With r2SCAN+rVV10, we obtain for Lu₂Cs₃Cl₉ [R3̄c, rhombohedral] an EFG tensor eigenvalue Vzz for Cs of -1.75 ×10²¹ V/m², a Cs quadrupolar asymmetry parameter ηQ of 0.49, a Cs quadrupolar coupling constant CQ (absolute value) of 0.145 MHz, a highest zero-field quadrupole resonance frequency of the Cs nuclei of 0.030 MHz, an EFG tensor eigenvalue Vzz for Lu of 6.39 ×10²¹ V/m² and a Lu quadrupolar asymmetry parameter ηQ of 0.00.